Computed values

ThPt5Si (P4/mmm, no. 123) | r2SCAN | total spin moment per formula unit: 0.00 μB
D019 Mn3Sn | r2SCAN | total spin moment per formula unit: 0.00 μB
CaYbO2 (R-3m, no. 166) | PBE0 | total spin moment per formula unit: 0.00 μB
Zr6Fe2Pd (Immm, no. 71) | r2SCAN | total spin moment per formula unit: 0.67 μB
Ba24AgN8F23 (P1) | r2SCANh | total spin moment per formula unit: 0.00 μB
B2O3 (R32) | HSE06 | total spin moment per formula unit: 0.00 μB
Cs2NaCrH6 (P-3m1) | r2SCAN | total spin moment per formula unit: 0.00 μB
Cs3Tl3WO6 (R3, no. 146) | r2SCAN | total spin moment per formula unit: 0.00 μB
Lu2SeS2 (Immm) | r2SCAN+rVV10 | total spin moment per formula unit: 0.00 μB
NaYSe2 (R-3m, no. 166) | r2SCAN+rVV10 | total spin moment per formula unit: 0.00 μB
V3Cr5Ag2 (P4mm, no. 99) | r2SCAN (remark: the magnetic order is undecided) | total spin moment per formula unit: 0.00 μB
Tl2AuCrF6 (Fm-3m, no. 225) | r2SCAN+U | total spin moment per formula unit: 0.00 μB
Rb2La2Ti3O10 (I4/mmm, no. 139) | r2SCAN+U+rVV10 | total spin moment per formula unit: 0.00 μB
FePt (P4/nmm, no. 129) | HSE06 (remark: doubtful: it relaxed to a cell whose proportions differ from the given one's by over 8%) | total spin moment per formula unit: 3.66 μB
CdZnSe2 (P3m1, no. 156) | r2SCAN+rVV10 | total spin moment per formula unit: 0.00 μB
ZrNi2B2C (P4/nmm) | r2SCAN (remark: the magnetic order is undecided) | total spin moment per formula unit: 0.00 μB